compound	space group	system	theory	result
AgIrLa$_2$Zn	#11	(001) facet, LaAgZn termination above Ir	r2SCAN	outer atoms move out from slab middle (Zn) -0.25 Å; outer atoms move out from slab middle (Ag) -0.13 Å; outer atoms move out from slab middle (La) -0.09 Å
La3NbO7	Pnma	-	r2SCAN	hole mass (along c) 1.4 m_e; hole mass (along b) 3.5 m_e; hole mass (along a) 8.3 m_e
SSb$_4$Te$_5$	#12	2D sheet, 1 layer	HLE16	surface electron affinity 5.15 eV
In$_3$K$_3$O$_8$Pt	#166	-	r2SCAN	mean Bader charge (K) 0.84 e; mean Bader charge (Pt) 1.51 e; mean Bader charge (In) 1.88 e; mean Bader charge (O) -1.21 e
In$_6$O$_8$RuSi$_2$	#225	-	r2SCAN	energy of formation -1.71 eV per atom
Au$_6$Ga$_4$Sr	#187	-	r2SCAN+SOC	density of states within about 0.4 eV of the Fermi level 0.320 states/eV per atom
BN$_3$Sr$_3$	#123	B vacancy, in the growth that favours it most	r2SCAN with HSE06 band edges	formation energy with Fermi level at valence band top (charge +1) 1.33 eV; formation energy with Fermi level at valence band top (charge 0) 2.16 eV; formation energy with Fermi level at valence band top (charge -2) 4.13 eV; formation energy with Fermi level at valence band top (charge -3) 5.39 eV
AlFe$_3$Si$_2$	#123	(110) facet, no spin	r2SCAN	work function 4.84 eV
PdSb2O6	P-31m	-	HSE06	electronic permittivity 4.48; refractive index 2.12; birefringence 0.095; reflectance below the gap 0.128; electronic polarisability 14.2 Å³ per formula unit
K4Nb2O7	C2/m	-	r2SCAN shifted to the HSE06 gap	refractive index at 589 nm (at 39° from c) 1.67; refractive index at 589 nm (along b) 1.75; refractive index at 589 nm (at 30° from a) 1.76
Fe$_2$GaRu$_3$	#123	double counting: fixed, kelvin: 600	r2SCAN+DMFT at 600 K with a fixed double counting	magnetic ions' share of the states at the poorer edge of the gap by DMFT, taken as 0 if there is no gap or a wide band sets it 0.00 %
rhombohedral CeOI2	R3m	-	r2SCAN+rVV10	hole mass (in the ab plane) 0.60 m_e; hole mass (along c) 2.6 m_e
Ir$_5$RuV$_4$	#123	-	r2SCAN	states at the Fermi level 0.99 per eV per atom
As2S2Se	R3m	+0.5% biaxial strain in the (0001) plane	r2SCAN+D3(BJ)	volume 21.1 Å³ per atom
TiPt5Ga	P4/mmm	(101) surface, ending in half a plane of Pt over Pt and Pt	r2SCAN	tensile surface stress averaged over directions 1.8 N/m
Bi$_2$CaO$_6$Ti	#146	-	r2SCAN	energy above hull 64 meV/atom; cohesive energy 5.14 eV/atom; density 7.09 g/cm³; formation energy with spin-orbit coupling -2.209 eV/atom